* double perovskite La2NiIrO6, (001) facet, La2O2-terminated, with 2 O beneath and, on the other side, terminated by 2 O, with NiIr beneath: r2SCAN meta-GGA average surface energy 1.50 J m⁻², isotropic part of the mean tensile surface stress 2.0 N/m
* Pr2SnS5 [Pbam, #55]: r2SCAN meta-GGA average partial charge on praseodymium by Bader partitioning 1.98 e, average partial charge on tin by Bader partitioning 1.68 e, average partial charge on sulfur by Bader partitioning -1.13 e
* Fe2IrPd [Pmmm]: r2SCAN meta-GGA density of states at the Fermi level with spin-orbit coupling 0.57 per eV per atom
* Nb2Fe3Co [R-3m, #166]: r2SCAN meta-GGA bulk modulus K 176 GPa
* Ba2ZnTeO6 [R-3m, #166], (11-20) facet: r2SCAN meta-GGA surface formation energy 0.99 J m⁻²
* Be8HfZr3 [Fmmm, #69]: HISS DOS within ~0.4 eV of EF 0.445 states/eV per atom
* Zn3BeSe4 [P-43m, #215]: r2SCAN meta-GGA EFG asymmetry (Se) 0.00
* Mg4ZrPt5 [P4/mmm]: r2SCAN meta-GGA (remark: metallic, and in good metals electrons carry most of the heat) ratio of bulk to shear moduli (K/G) 2.52, speed of sound (longitudinal) 4.15 km s⁻¹, transverse acoustic velocity 2.11 km s⁻¹, vm 2.37 km s⁻¹, θD 280 K, minimum lattice contribution to the thermal conductivity 0.73 W/(m·K)